Cu2AuAl [#123] was studied in DFT (PBEsol), where its volume per atom equals 13.5 A^3/atom.